Calculated properties

When ZrAuCd₂ [P4/mmm] is calculated with GGA-PBEsol, the conventional cell volume (4 atoms) is 78.53 Å³ and the volume per atom is 19.63 Å³. We ran r2SCAN+rVV10 on Mg2Cd3Se5 [I-4m2] and found that its conventional cell volume is 548.2 Å³ and its number of formula units Z is 2. We ran GGA-PBEsol on Lu [P6₃/mmc] and found that its cell volume (2 atoms) is 55.01 Å³. We ran GGA-PBE on InGa3PAs2Sb [Pm] and found that its conventional cell volume is 212.8 Å³, its number of formula units Z is 1 and its volume per atom is 26.60 Å³. We ran r2SCAN+rVV10 on GdSeI [Pmmn] and found that its volume of the unit cell (Z = 2) is 215.6 Å³. We ran vdW-DF3-opt2 on HfGe₂ [P6/mmm] and found that its unit cell volume is 55.67 Å³, its number of atoms in the cell is 3 and its volume per atom is 18.56 Å³. When HgO [I4/mmm] is calculated with DFT-LDA, the volume of the conventional unit cell (4 atoms) is 54.66 Å³ and the volume per atom is 13.67 Å³. We ran r²SCAN on Rh4Pt4B [I4/mmm] and found that its cell volume V is 251.1 Å³, its number of atoms in the cell is 18 and its volume per atom is 13.95 Å³.